[PBEsol] Ti2B2C (space group P63/mmc): mass density = 4.77 g/cc, energy relative to competing phases = 6 meV atom⁻¹, total DOS at the Fermi energy = 0.10 per eV per atom
[r²SCAN] intermetallic TaW₂ (space group #164): density of electronic states at εF = 0.40 per eV per atom
[HSE06 + SOC] Zr₃Al₄C₆ (zirconium aluminum carbide) (space group #166), free holes: Seebeck coefficient at 600 K and a carrier concentration of 1e+18 cm⁻³ = -1 μV K⁻¹, Seebeck coefficient at 600 K and a carrier concentration of 1e+19 cm⁻³ = -1 μV K⁻¹, Seebeck coefficient at 600 K and a carrier concentration of 1e+20 cm⁻³ = -1 μV K⁻¹, Seebeck coefficient at 600 K and a carrier concentration of 1e+21 cm⁻³ = 2 μV K⁻¹
[r²SCAN] intermetallic V₆PdGa (space group #200): maximum magnetic moment on an individual atom = 0.84 μB, μ_0M_s = 0.00 T, magnitude of the spin polarisation P at the Fermi energy = 0.00 %, energy by which FM order is favored over the best competing order = -14 meV per magnetic atom
[r²SCAN+rVV10] Sr₂LaTe₃ (strontium lanthanum telluride) (space group #164): mean atomic volume = 35.6 Å³ per atom
[r²SCAN] Ti2Fe3Pt4 (space group C2/m): net magnetic moment μ = 0.95 Bohr magnetons per atom
[r²SCAN] As₂BaO₆ (space group #162): shear modulus = 58.7 GPa, Young modulus = 151 GPa, Poisson's coefficient ν = 0.29, mass density = 5.22 g/cc, incompressibility K = 115 GPa, AU = 1.4
[r²SCAN] MnIrSi (manganese iridium silicide) (space group #189): imaginary part of the dielectric constant due to interband transitions at 0.5 eV = 26, imaginary part of the dielectric constant due to interband transitions at 0.75 eV = 28, imaginary part of the dielectric constant due to interband transitions at 1 eV = 20, imaginary part of the dielectric constant due to interband transitions at 1.25 eV = 26, imaginary part of the dielectric constant due to interband transitions at 1.5 eV = 27, imaginary part of the dielectric constant due to interband transitions at 2 eV = 15
[r²SCAN + SOC] C₂O₆Rb₂Zn (space group #12): spin splitting ΔEVB = 0.00 meV, k-linear spin-splitting coefficient of the valence band = 0.00 eV Å, conduction-band spin splitting = 0.00 meV, conduction-band spin-splitting coefficient α = 0.00 eV Å
[r²SCAN] intermetallic VCo₂Ni (space group #166): mass density = 8.69 g/cc, energy relative to competing phases = 14 meV atom⁻¹, atomization energy per atom = 4.81 eV/atom, total DOS at the Fermi energy = 0.61 per eV per atom
[r²SCAN] NdO₄Sm (space group #8): E(VB) − E(VB−1) = 0.46 eV
[HSE06 + SOC] K₄P₂PdS₈ (space group #2), mobile electrons: max. power factor/τ (T = 300 K) = 7.0 ×10¹⁰ W/(m K² s), max. power factor/τ (T = 600 K) = 7.9 ×10¹⁰ W/(m K² s), max. power factor/τ (T = 900 K) = 6.8 ×10¹⁰ W/(m K² s)
[r²SCAN + SOC] Cs2NbOF5 (space group I4mm): electronic band gap at the r2SCAN+SOC level = 5.03 eV
[r²SCAN] AsBaPt₂Sb (space group #11): imaginary part of the dielectric constant due to interband transitions at 3 eV = 8.6, imaginary part of the dielectric constant due to interband transitions at 5 eV = 8.4
[r²SCAN] CN₃O₃Sc₈ (space group #166), (101̄1) facet, terminated by O₂N over 4 Sc: E_vac − EF = 5.43 eV
[r²SCAN with HSE06 band edges] AgO₄PZn (space group #4), missing zinc atom (V_Zn), 2a (0.48, 0.69, 0.17) (remark: further charges may be stable): zero-phonon line (ZPL) for electron capture at q = -1 = 1.44 eV, relaxation energy for electron capture in charge state -1 = 1.31 eV, mean phonon energy Eph for capture of an electron by the -1 charge state = 57 meV, classical barrier height Eb for radiationless electron capture at defect charge -1 = 0.00 eV
[HSE06] CsFeO₈Se₂ (space group #164): theoretical band gap = 3.63 eV
[HSE06] K3LaTe2O9 (space group P63/mmc): high-frequency dielectric constant = 3.04, refractive index (RI) = 1.74, Δn = 0.068, sub-bandgap reflectance = 0.073, αe = 23.3 Å³ per formula unit
[PBEsol] MnCuSb (space group F-43m): plasma frequency per spin channel = 1.5 eV, N(EF) per spin = 0.17 per eV per atom, electron–phonon coupling constant λ for each spin channel = 0.25, λtr (each spin) = 0.30
[r²SCAN+rVV10] Nb₄AlC₃(0001)/trigonal silicon nitride (101̄0) junction (remark: this method failed a lab check: work of separation): separation work = 3.36 J m-2
[LDA] As₄Ga₄In₃P₃ (space group #160), cadmium-on-indium substitution (Cd_In) (next to 4 As), 1 in every 9 substituted (remark: doubtful: it includes the strain energy of another functional's geometry): energy of substitution = 0.62 eV
[r²SCAN] Mg₂SnSe₄ (magnesium tin selenide) (space group #227), biaxially strained by +0.8% in the (001) plane (remark: doubtful: the gap is so narrow that the bands may be crossed or inverted): theoretical direct gap Eg,dir = 0.023 eV
[r²SCAN] intermetallic ZrNbAl (space group #47): mass density = 6.22 g/cc, energy relative to competing phases = 11 meV atom⁻¹, atomization energy per atom = 5.61 eV/atom, total DOS at the Fermi energy = 0.66 per eV per atom
[PET-OMat-S (machine-learned potential)] Ta₂NbB₆ (tantalum niobium boride) (space group #166) (remark: without LO-TO splitting): highest phonon wavenumber at q = 0 (without LO–TO splitting) = 801 cm^-1